DFT results

We ran r2SCAN+rVV10 on BaSrAgBi in F-43m and found that its energy of formation is -0.75 eV/atom.